According to r2SCAN, ZrCrP (#139) has a bare intraband plasma frequency ħω_p of 3.16 eV, a lowest principal unscreened plasma frequency of 2.87 eV, a position of the lowest plasmon resonance of 19.29 eV, an opaque-surface solar absorptance α_sol of 47 %, a visible light transmission (VLT) through a 10 nm film of 20 % and an energy width ΔE of the hyperbolic window of 0.00 eV.

According to HSE06, CaZnSi (#187) has a calculated energy gap of 0.0 eV.

According to HSE06 with spin–orbit coupling, holes in Sr4PdO6 (R-3c) has a Seebeck coefficient α for a doping density of 1e+18/cm³ at 900 K of 786 μV K⁻¹, a Seebeck coefficient α for a doping density of 1e+19/cm³ at 900 K of 588 μV K⁻¹, a Seebeck coefficient α for a doping density of 1e+20/cm³ at 900 K of 391 μV K⁻¹ and a Seebeck coefficient α for a doping density of 1e+21/cm³ at 900 K of 203 μV K⁻¹.

At the HSE06 level, Ca4PbTe5 (#139) (+5.4% shear strain between [100] and [001]) shows a lowest optical-branch frequency at the BZ center (negative for an imaginary mode) of 28.43 cm⁻¹.

According to an optimally tuned hybrid (PBE-based, with a spin-orbit correction), defect chalcopyrite cadmium gallium telluride (#82) has an excess of the minimum direct energy gap over E_g as predicted by the optimally tuned hybrid of 0.00 eV.

According to r2SCAN+rVV10, RbPbBr3 (rubidium lead bromide) (#63) has an electron DOS mass m_de of 1.0 mₑ, a 300 K effective density of conduction-band states N_C of 2.5e+19 per cm³, an energy distance from the lowest conduction band to the next of 0.00 eV, a hole mass of 0.73 mₑ, a hole density-of-states effective mass of 1.2 mₑ and an effective density of states at the valence band edge at room temperature of 3.3e+19 per cm³.

According to r2SCAN, Cs2NaAgF6 (#225) has an energy offset ΔE to the next same-spin valence band of 0.00 eV.

At the LDA level, Cu3SbS2Te2 (#35) (remark: doubtful: it includes the strain energy of another functional's geometry) shows a formation energy of 0.1 eV per atom.

At the HSE06 level, Rb4MoF10 (#8) shows a calculated energy gap of 2.6 eV.

At the r2SCAN level, Sr2TaO3N (#63) (remark: has imaginary modes) shows a maximum imaginary frequency in the phonon spectrum (given as negative) of -62 cm⁻¹, a maximum phonon wavenumber of 1022 cm⁻¹ and an ω_LO,max at Γ of 1022 cm⁻¹.

At the r2SCAN with HSE06 band edges level, O vacancy in SrSc2(SeO3)4 (P-1) (site 2i at 0.15 0.65 0.9) (remark: further charges may be stable) shows a PL band width W(300 K) for electron capture by the +1 state of 0.68 eV.

According to r2SCAN+U, SrNpHfO6 (#163) has a Np atomic magnetic moment μ(Np) of 1.05 μ_B and an O atomic magnetic moment μ(O) of -0.05 μ_B.

At the r2SCAN+rVV10 level, Hf4SiTe5 (#12) shows a CIE L* of 71, an a* coordinate in CIELAB color space of 0.00, a CIE b* of 9 and a C*_ab of 9.

At the r2SCAN with HSE06 band edges level, a silicon substitutional on aluminum (SiAl) in YAP (yttrium orthoaluminate) shows a (+/3-) transition level above the valence band of 6.57 eV and a (+/3-) transition level below the conduction band of 0.79 eV.

At the r2SCAN level, Y3Ir2Sn3 (#63) shows an average Bader charge of Y of 1.69 e, an average Bader charge of Ir of -1.86 e and an average Bader charge of Sn of -0.46 e.

According to r2SCAN, BaCo2AsP (#107) has an occupation n_5p per Ba atom of 6.0, an occupied Ba 5p band center relative to the Fermi level of -14.04 eV, an occupation n_3d per Co atom of 8.0, an occupied Co 3d band center relative to the Fermi level of -2.11 eV, an occupation n_4s per As atom of 1.7 and an occupied As 4s band center relative to the Fermi level of -11.71 eV.